With r²SCAN+U, we obtain for LiCoF₆ (P1̄) a net magnetization of 0.00 μB per atom.
With r2SCAN, we obtain for Sc₂Rh₃Au₃ (Pmmm) a net magnetization of 0.00 μB per atom.
Calculations on Y₄SiSe₃ (I4/mmm) with r2SCAN yield a net magnetization of 0.00 μB per atom.
With LAK, we obtain for TiNiCo₂ (P4/mmm) (in the unit cell of TiRhCo₂) (remark: doubtful) a net magnetization of 0.45 μB per atom.
With r2SCAN, we obtain for FeIr5Al4 (P4/mmm) a net magnetization of 0.43 μB per atom.
Calculations on V₃WP₄O₂₀ (P2) with r2SCAN yield a net magnetization of 0.04 μB per atom.
Calculations on GaAlS2 (C2/c) with r2SCAN yield a net magnetization of 0.00 μB per atom.
Calculations on Hf₂Ta₁₃Hg₃ (Cmm2) with r2SCAN yield a net magnetization of 0.00 μB per atom.
With r²SCAN+U, we obtain for MgMn2(PO4)2 (P1) a net magnetization of 0.00 μB per atom.
Calculations on Sn₃O₅ (P2/m) with r²SCAN+rVV10 yield a net magnetization of 0.00 μB per atom.
With optPBE-vdW, we obtain for Y6IrO12 (R-3) (+4.5% uniaxial strain along [0001], other dimensions held) a net magnetization of 0.16 μB per atom.
Calculations on Eu3Y(PO4)4 (Cm) with r2SCAN yield a net magnetization of 0.75 μB per atom.
Calculations on NaLiPu₂Se₄ (Cmcm) with r²SCAN+rVV10 yield a net magnetization of 0.00 μB per atom.
Calculations on Cu5FeO4 (P-1) with HSE06 yield a net magnetization of 0.00 μB per atom.
Calculations on Al₂Se₂S (Cc) with r2SCAN yield a net magnetization of 0.00 μB per atom.
With r2SCAN, we obtain for GaSe2 (I41) a net magnetization of 0.00 μB per atom.